r2SCAN+U gives NiAsO4 (space group I4_1md, no. 109) a 300 K effective density of valence-band states N_V of 1.3e+20 cm⁻³, an energy separation to the next valence band of the same spin of 0.36 eV and an absolute energy difference between the majority- and minority-spin VBMs of 0.42 eV.
DFT-LDA gives ordered PbBrI0.5Cl0.5 (space group Pm, no. 6) (remark: doubtful: it includes the strain energy of another functional's geometry) an E_mix (ref. PbBrI and PbBrCl, both P21/m) of 24.44 meV/atom.
r²SCAN gives L12 ScPd3 (space group Pm-3m) a modulus of rigidity of 57.7 GPa, a Young's modulus of elasticity of 155 GPa, a Poisson's ratio ν of 0.34, a mass per unit volume of 9.64 g/cm3, a K of 159 GPa and a universal anisotropy index (5G_V/G_R + K_V/K_R − 6) of 1.5.
r2SCAN+rVV10 with HSE06 band edges gives the Rh (110)/Ba3V2O8 (01-12) interface (remark: this method failed a lab check: a barrier's change between two metals on one substrate) a Φ_Bn of 1.81 eV and a Φ_Bp of 3.54 eV.
r²SCAN predicts that ordered Mg1.5Zn1.5InNS3 (space group Pca2_1, no. 29) has a modulus of rigidity of 31 GPa and a Young's modulus of elasticity of 84 GPa.
r2SCAN+rVV10 predicts that SnInSe2 (space group I4mm, no. 107) has a bare conduction-electron plasma energy E_p of 3.87 eV, a minimum unscreened plasma energy over polarizations of 2.97 eV, a lowest plasmon energy of 0.87 eV, an interband absorption edge of 0.90 eV, a width of the transparent window on the high-energy side of the plasmon of 0.03 eV and an absorptance averaged over the solar spectrum in the opaque limit of 51 %.
r²SCAN gives Zn4Rh5Ti (space group P4/mmm, no. 123) a Fermi-level DOS projected onto Ti 3d orbitals (per eV per Ti atom) of 0.33, a Fermi-level DOS projected onto Rh 4d orbitals (per eV per Rh atom) of 0.50 and a Fermi-level DOS projected onto Zn 3d orbitals (per eV per Zn atom) of 0.017.
DFT-LDA predicts that a (001)-oriented SrP2 surface (space group P2_1/c, no. 14) (5.9 Å slab) has a surface electron affinity (EA) of 3.40 eV.
HSE06+SOC gives holes in MgBaO2 (space group P4/nmm, no. 129) a thermopower at 900 K for a doping level of 1e+18 cm⁻³ of 859 uV/K, a thermopower at 900 K for a doping level of 1e+19 cm⁻³ of 661 uV/K, a thermopower at 900 K for a doping level of 1e+20 cm⁻³ of 463 uV/K and a thermopower at 900 K for a doping level of 1e+21 cm⁻³ of 264 uV/K.
TM gives Sn5Si2C (space group P3m1, no. 156) (under 8 GPa pressure) an electronic density of states near the Fermi level (within about 0.2 eV) of 0.293 states/eV per atom.
GGA-PBEsol gives magnesium boron nitride (Mg3BN3) (space group P4/mmm, no. 123) (ε = +2.4% along [001], all other strain components zero) a total energy per atom referenced to zero strain of 4.823 meV/atom and a tension-positive uniaxial stress of 6.094 GPa.
r²SCAN predicts that AuNiCa3 (space group C2/m, no. 12) has an ε_2 at 3 eV excluding the intraband (Drude) term of 5.0 and an ε_2 at 5 eV excluding the intraband (Drude) term of 3.9.